Calculated properties

compound	space group	case	measured	theory	remark	surface energy [J/m²]
Cu<sub>2</sub>HgSiSeS<sub>3</sub>	Cm	(001) surface	-	DFT-r2SCAN	may be polar	0.86
hcp Au	P63/mmc	(11-20) surface, 5.7 Å film	Au (Fm-3m): mean surface energy = 1.35 J/m² (solid-vapor)	DFT-PBEsol	-	1.16